DFT results

[rev-vdW-DF2] ScIn2Te4 (space group #166): unit-cell volume (hexagonal axes, Z = 3) = 717.8 Å³